Computed values

Compound & Space group & Method & CIELAB a* − b* \\
\hline
V2Mn3Al & Cmmm & r2SCAN & -0.3 \\